First-principles data

| Compound | Space group | Method | Remark | Result |
|---|---|---|---|---|
| NiSr3Si2O8 | C2/c | PBE+U | another spin order may be lower | net magnetic moment 2.00 μB/formula unit |
| RuMnW2 | Fm-3m | r2SCAN meta-GGA | another spin order may be lower | total spin moment 2.22 μB per formula unit |
| Nb2AmCsO7 | Pmc21 | r2SCAN meta-GGA | - | net moment 6.00 μB/formula unit |
| MnFeNiGa | F-43m | HSE06 hybrid DFT | doubtful: the run may have ended in a false, metastable or unconverged electronic or spin state | magnetic moment per formula unit 7.44 μB |
| RuZrRhScTe2 | P21/m | r2SCAN meta-GGA | - | magnetic moment 0.00 μB per formula unit |
| Ru2P | Pnma | r2SCAN meta-GGA | - | net magnetic moment 0.00 μB/formula unit |
| In2BiYO6 | Pmc21 | r2SCAN+rVV10 | - | total spin moment 0.00 μB per formula unit |
| Rh6CoFe | P4/mmm | r2SCAN meta-GGA | - | total magnetic moment per formula unit 8.10 μB |
| VSnO2 | R-3m | r2SCAN meta-GGA | the magnetic order is undecided | total magnetic moment per formula unit 0.00 μB |
| TiSrLiH6 | F-43m | HSE06 hybrid DFT | another spin order may be lower | net moment 1.00 μB/formula unit |
| NpCu2Sr2S5 | C2/m | r2SCAN meta-GGA | - | net magnetic moment 0.00 μB per formula unit |
| PtPaP | P-6m2 | r2SCAN meta-GGA | - | magnetic moment per formula unit 0.00 μB |
| GaCsGe2Te6 | P1 | HSEsol | - | total magnetic moment per formula unit 0.00 μB |
| Li4BiCo3O8 | C2/m | r2SCAN meta-GGA | another spin order may be lower | magnetic moment 3.98 μB/formula unit |
| BeNiYC | P4/nmm | r2SCAN meta-GGA | - | net moment per formula unit 0.00 μB |
| Nb4MgLi2O8 | R-3m | r2SCAN meta-GGA | - | net magnetic moment 0.00 μB/formula unit |
| Pb3Co8Mn4Sb | Pm-3m | DFT (PBEsol) | another spin order may be lower | total magnetic moment 21.09 μB/formula unit |
| LuNi5 | P6/mmm | DFT (PBEsol) | - | total magnetic moment 1.33 μB per formula unit |
| RuTi2Si | Cm | r2SCAN meta-GGA | - | total spin moment 0.03 μB per formula unit |
| TiFeSbO6 | R3 | r2SCAN+U | - | total magnetic moment 0.00 μB/formula unit |
| ZnIr | Pm-3m | r2SCAN meta-GGA | - | net magnetic moment 0.00 μB/formula unit |
| MnRhSe4 | P2/m | DFT-LDA | other calculations of this phase find no net moment | magnetic moment 2.79 μB per formula unit |
| Fe5B6 | Cmmm | r2SCAN meta-GGA | - | total magnetic moment 9.09 μB per formula unit |
| Ir5FeLu3 | Imma | DFT-LDA | - | total magnetic moment 0.00 μB per formula unit |